Computed values

Within r²SCAN, Ga4In7Sr3 (C2/m, no. 12) is found to have an E_above_hull of 44 meV atom⁻¹, an atomisation energy per atom of 2.81 eV/atom, a density of states at the Fermi energy of 0.34 per eV per atom, a bare Sommerfeld coefficient of 11.1 mJ/(mol K²) and a ρ_calc of 6.21 g/cc. MoW14Zr (Cmmm, no. 65) was studied in r²SCAN, where its E_above_hull equals 47 meV atom⁻¹, its atomisation energy per atom equals 7.66 eV/atom, its density of states at the Fermi energy equals 0.38 per eV per atom, its bare Sommerfeld coefficient equals 14.2 mJ/(mol K²), its ρ_calc equals 17.74 g/cc and its spin-orbit-corrected formation energy per atom equals 0.024 eV/atom.